ordered Mg$_{0.5}$Hg$_{0.5}$SnP$_{2}$ in I-4, No. 82 by r²SCAN+rVV10 => B$_{0}$ 66 GPa
Nb3Sb2Te5 in I-43m by r2SCAN => B$_{0}$ 98 GPa
Ir$_{4}$Sn$_{6}$Y in I-42m, No. 121 by r2SCAN => B$_{0}$ 137 GPa
GaPd$_{4}$Pt$_{4}$ in I4/mmm, No. 139, on the lattice of Pt4Ni4Ga by r2SCAN => B$_{0}$ 419 GPa